Computed values

Within r2SCAN meta-GGA, CsSrCO₃F in P-6m2, no. 187 ((11-20) in-plane biaxial strain of -3%, no out-of-plane cell relaxation) is found to have a conduction-band effective mass of 0.53 mₑ. Within r2SCAN meta-GGA, Sr₂Ir₅Ga₄ in Fmmm, no. 69 is found to have an unsigned quadrupole coupling constant (QCC) of Ga of 45.6 MHz and a highest ν_NQR(Ga) of 24.6 MHz. Within r2SCAN meta-GGA, La₂Sc₄Ge₃O₂ in I4/mmm, no. 139 is found to have a ⟨ε2^inter⟩ (800–2500 nm) of 16. SrIr₃Si₇ in R-3c, no. 167 was studied in r2SCAN meta-GGA, where its ωp equals 2.18 eV, its rms Fermi velocity ⟨v_F²⟩^(1/2) equals 3.25 ×10⁵ m/s, its resistivity–mean free path product (ρλ) equals 36.6 ×10⁻¹⁶ Ω m², its lowest plasma frequency ωp equals 1.90 eV, its largest intraband plasma frequency equals 2.31 eV and its ρλ product along the best axis equals 31.4 ×10⁻¹⁶ Ω m². 6H-perovskite Ba₄Sb₂O₉ in P6₃/mmc, no. 194 was studied in r2SCAN meta-GGA, where its electron eff. mass (ab plane) equals 0.49 mₑ and its c-axis electron effective mass equals 0.34 mₑ. Within r2SCAN+rVV10, amorphous SiC:H (67 at.% Si, 8 at.% C and 25 at.% H, density 2.216 g/cm³) (remark: a learned potential made the glass; the alloy has partly unmixed; this method failed its lab check; its conductivities tend to be low) is found to have a 600 K thermal conductivity by the Allen-Feldman (AF) method of 0.683 W/(m·K). Y2IrPd3Ge4 in P-4m2 was studied in r2SCAN meta-GGA, where its DOS(EF) (with SOC) equals 0.48 per eV per atom. Within r2SCAN meta-GGA, Li3Sc2AlS6 in C2/m is found to have an E_hull of 44 meV/atom, an E_coh per atom of 4.64 eV/atom and a crystallographic density Dx of 2.64 g/cm3. Y2Au3Sn in Pmm2 was studied in r2SCAN meta-GGA, where its perceptual lightness L* equals 76, its CIELAB a* equals 3, its CIELAB b* equals 7 and its CIE 1976 a,b chroma equals 8. SrCuP₂ in Cmcm, no. 63 was studied in r2SCAN meta-GGA, where its average QTAIM charge of Sr equals 1.42 e, its average QTAIM charge of Cu equals 0.17 e and its average QTAIM charge of P equals -0.80 e. Within PET-OMat-S (machine-learned potential), Mg₅CdZn₄Sn₂ in I4/mmm, no. 139 ((001) in-plane biaxial strain of +2.4%, no out-of-plane cell relaxation) is found to have a lowest q = 0 optical phonon frequency ν_opt (minus sign if imaginary) of 24.59 cm^-1. MgTi₂Zn in P4mm, no. 99 was studied in DFT (PBEsol), where its lowest q = 0 optical phonon frequency ν_opt (minus sign if imaginary) equals 138.9 cm^-1, its e-ph resistivity at 300 K (I ∥ ab) equals 77.36 μΩ·cm, its phonon contribution to the c-axis resistivity at 300 K equals 94.08 μΩ·cm and its electron-phonon coupling parameter equals 0.933. SrSO₃ (strontium sulfite) in Pnma, no. 62 was studied in r2SCAN meta-GGA, where its bulk elastic modulus equals 62 GPa. Within r2SCAN meta-GGA, SmHoY₂N₄ in P2/m, no. 10 is found to have an electron DOS effective mass of 0.53 mₑ, an effective conduction band density of states (300 K) of 9.7e+18 cm⁻³, an energy distance from the lowest conduction band to the next of 0.00 eV, a mh of 0.50 mₑ, a m*_DOS,h of 1.1 mₑ and a NV (300 K) of 2.7e+19 cm⁻³. Within r2SCAN+U and HSE06, TiVO4 in Pmn21 is found to have a wavenumber of the most intense infrared band of 501 cm^-1, an integrated intensity of the strongest infrared absorption band of 2930 km/mol, a sum of IR intensities of 11140 km/mol and a frequency of the highest polar LO mode of 935 cm^-1. Sn₀.₂₉In₀.₂₈Zr₀.₂₅Ga₀.₁₈Ox glass was studied in r2SCAN+rVV10 (remark: a learned potential made the glass), where its Cahill minimum lattice thermal conductivity at 300 K equals 0.98 W/(m·K), its high-temperature limit of the Cahill-Pohl minimum thermal conductivity equals 1.1 W/(m·K), its longitudinal speed of sound equals 5.33 km s⁻¹ and its transverse sound velocity equals 2.75 km s⁻¹. Ba₄CaAl₅Sn in P-6m2, no. 187 was studied in r2SCAN meta-GGA, where its calculated E_gap with SO coupling equals 0.00 eV. Within HSE06 hybrid DFT, Ni₂(SO₄)₃ (nickel(III) sulfate) in C2/c, no. 15 is found to have a calculated band gap Eg of 0.35 eV. Within r2SCAN+U, the (001) surface of SrMnO(BO3) in Pnma (ending in B over 2 O) is found to have a μ_loc (topmost Mn atoms) of 3.24 μ_B. Zr₂MnAu in P4/mmm, no. 123 was studied in r2SCAN meta-GGA, where its Curie temperature TC equals 1090 K, its mean-field transition temperature TMF equals 1540 K and its Weiss constant θ equals 1540 K. TbNiIn in P-62m, no. 189 was studied in r2SCAN meta-GGA, where its average self-force constant of Tb equals 92 N/m, its average self-force constant of Ni equals 67 N/m and its average self-force constant of In equals 103 N/m. C2/m CuAl(11-2) on Fm-3m BaF2(110) was studied in r2SCAN+rVV10 with HSE06 band edges (remark: this method failed a lab check: a barrier's change between two metals on one substrate), where its n-type Schottky barrier height equals 2.60 eV and its p-type Schottky barrier height equals 6.24 eV. ThCr4Al8 in I4/mmm was studied in r2SCAN meta-GGA, where its partial DOS of Th 6d states at EF per eV and Th atom equals 0.61, its partial DOS of Th 5f states at EF per eV and Th atom equals 0.20, its partial DOS of Cr 3d states at EF per eV and Cr atom equals 0.48 and its partial DOS of Al 3p states at EF per eV and Al atom equals 0.15. SrRh₂(SeO₃)₄ in P2/m, no. 10 was studied in r2SCAN meta-GGA, where its number of electrons in occupied 4d states per Rh atom equals 7.2, its normalized first moment of the occupied Rh 4d projected density of states about the VBM equals -2.28 eV, its number of electrons in occupied 4p states per Se atom equals 2.1, its normalized first moment of the occupied Se 4p projected density of states about the VBM equals -5.99 eV, its number of electrons in occupied 2p states per O atom equals 4.7 and its normalized first moment of the occupied O 2p projected density of states about the VBM equals -4.11 eV. Within vdW-DF, S (sulphur) in P2₁/c, no. 14 (pressurized to 2 GPa) is found to have a hole eff. mass (directional harmonic avg.) of 1.269 mₑ. TaWN₂ in P-6m2, no. 187 was studied in DFT (PBEsol) (remark: without LO-TO splitting), where its top zone-centre optical mode equals 562 cm^-1. the Tm₂CdGe₂ (210) surface in P4/mbm, no. 127 was studied in r2SCAN meta-GGA, where its vacuum work function equals 4.17 eV. CuBi in Pmma, no. 51 was studied in rev-vdW-DF2, where its volume equals 21.6 Å³/atom. Sr5(BO3)3Br in C2221 was studied in r2SCAN+SOC, where its valence-band spin-splitting energy equals 0.00 meV and its spin splitting ΔCB equals 0.00 meV. Within r2SCAN meta-GGA, glassy Ni₀.₆₇Ca₀.₁₆P₀.₁₂W₀.₀₅ (remark: a learned potential made the glass; this method failed its lab check) is found to have a thermal conductivity κ at 100 K of 1.74 W/(m·K), a thermal conductivity κ at 150 K of 2.48 W/(m·K), a thermal conductivity κ at 200 K of 3.19 W/(m·K), a thermal conductivity κ at 250 K of 3.88 W/(m·K), a thermal conductivity κ at 400 K of 5.93 W/(m·K) and a thermal conductivity κ at 500 K of 7.28 W/(m·K). Within r2SCAN meta-GGA, YbAu₃Ga₇ in R-3c, no. 167 is found to have a number of electrons in occupied 5d states per Yb atom of 2.0, an occupied Yb 5d band center relative to the Fermi level of -3.81 eV, a number of electrons in occupied 4f states per Yb atom of 13.7, an occupied Yb 4f band center relative to the Fermi level of -0.29 eV, a number of electrons in occupied 5d states per Au atom of 9.4 and an occupied Au 5d band center relative to the Fermi level of -5.65 eV. CuAl₃P₂Se₂ in P-4m2, no. 115 was studied in PET-OMAD-S (machine-learned potential), where its bulk elastic modulus equals 77 GPa.